Task: estimate the r2SCAN+DMFT at 600 K with a fixed double counting, paramagnetic, with an assumed rate for phonons result for Fe4CoGe (P4/mmm, #123) (double counting: fixed, bands: r2scan, kelvin: 600).
Answer: paramagnet's resistivity at 600 K by DMFT 124 μΩ cm and paramagnet's Seebeck coefficient at 600 K by DMFT 5 μV/K